| compound | symmetry | theory | remark | formation energy [eV per atom] |
|---|---|---|---|---|
| Ta₃I₇ | Cmce | r2SCAN+rVV10 | - | -0.55 |
| SnNi₆Ta | P4/mmm | WC | doubtful: it includes the strain energy of another functional's geometry | -0.27 |
| InCdAsS | R3m | r2SCAN+D4 | doubtful: it includes the strain energy of another functional's geometry | -0.58 |
| SnGe3S2Se6 | Pm | HSE06+D3(BJ) | - | -0.28 |